Sr2BaGeO (P4/mmm, No. 123)
functional: r2SCAN+rVV10
electric field gradient Vzz at Ba: -10.8 ×10²¹ V/m²
EFG asymmetry (Ba): 0.00
Ba NQCC (absolute value): 61.4 MHz
frequency of the uppermost Ba NQR line: 30.7 MHz
electric field gradient Vzz at Sr: -9.08 ×10²¹ V/m²
EFG asymmetry (Sr): 0.03

V2TbK2RbO8 (P-3m1, No. 164)
functional: DFT (r2SCAN)
electric field gradient Vzz at Rb: -3.25 ×10²¹ V/m²
EFG asymmetry (Rb): 0.00
Rb NQCC (absolute value): 10.5 MHz
frequency of the uppermost Rb NQR line: 5.24 MHz
electric field gradient Vzz at K: -0.61 ×10²¹ V/m²
EFG asymmetry (K): 0.00

AuNd2P2O (C2/m, No. 12)
functional: DFT (r2SCAN)
electric field gradient Vzz at O: 0.46 ×10²¹ V/m²
EFG asymmetry (O): 0.46
O NQCC (absolute value): 0.283 MHz
frequency of the uppermost O NQR line: 0.082 MHz

TlInSnBr4 (Cmcm)
functional: r2SCAN+rVV10
electric field gradient Vzz at Sn: -0.53 ×10²¹ V/m²
EFG asymmetry (Sn): 0.24

YSc2Ir3 (P4/mmm)
functional: DFT (r2SCAN)
electric field gradient Vzz at Y: -4.77 ×10²¹ V/m²
EFG asymmetry (Y): 0.00
electric field gradient Vzz at Sc: -0.59 ×10²¹ V/m²
EFG asymmetry (Sc): 0.00
Sc NQCC (absolute value): 3.13 MHz
frequency of the uppermost Sc NQR line: 0.671 MHz

Pd4Sr4Si (P4_2/n, No. 86)
functional: DFT (r2SCAN)
electric field gradient Vzz at Sr: -7.24 ×10²¹ V/m²
EFG asymmetry (Sr): 0.16
Sr NQCC (absolute value): 53.4 MHz
frequency of the uppermost Sr NQR line: 8.88 MHz
electric field gradient Vzz at Pd: -8.44 ×10²¹ V/m²
EFG asymmetry (Pd): 0.61

Pt2PdCoLa8 (P2/m, No. 10)
functional: DFT (r2SCAN)
electric field gradient Vzz at Co: -5.95 ×10²¹ V/m²
EFG asymmetry (Co): 0.92
Co NQCC (absolute value): 60.4 MHz
frequency of the uppermost Co NQR line: 11.8 MHz
electric field gradient Vzz at Pd: -11.0 ×10²¹ V/m²
EFG asymmetry (Pd): 0.85

RuSrN3 (P2/m, No. 10)
functional: DFT (r2SCAN)
electric field gradient Vzz at Sr: 4.13 ×10²¹ V/m²
EFG asymmetry (Sr): 0.59
Sr NQCC (absolute value): 30.5 MHz
frequency of the uppermost Sr NQR line: 4.93 MHz
electric field gradient Vzz at Ru: -10.5 ×10²¹ V/m²
EFG asymmetry (Ru): 0.67

PuAcCs2S4 (P2/m, No. 10)
functional: r2SCAN+rVV10
electric field gradient Vzz at Ac: 18.8 ×10²¹ V/m²
EFG asymmetry (Ac): 0.38

In3Pd4La (R-3m, No. 166)
functional: DFT (r2SCAN)
electric field gradient Vzz at La: -5.16 ×10²¹ V/m²
EFG asymmetry (La): 0.00
La NQCC (absolute value): 25.7 MHz
frequency of the uppermost La NQR line: 5.51 MHz

BiGaIn (P2_1/m, No. 11)
functional: r2SCAN+rVV10
electric field gradient Vzz at In: -4.75 ×10²¹ V/m²
EFG asymmetry (In): 0.33
In NQCC (absolute value): 88.7 MHz
frequency of the uppermost In NQR line: 14.7 MHz
electric field gradient Vzz at Ga: -3.95 ×10²¹ V/m²
EFG asymmetry (Ga): 0.88

Eu2CaAsCl3 (P4/mmm, No. 123)
functional: r2SCAN+rVV10
electric field gradient Vzz at Ca: -5.23 ×10²¹ V/m²
EFG asymmetry (Ca): 0.00
Ca NQCC (absolute value): 5.16 MHz
frequency of the uppermost Ca NQR line: 1.11 MHz
electric field gradient Vzz at Eu: -20.2 ×10²¹ V/m²
EFG asymmetry (Eu): 0.16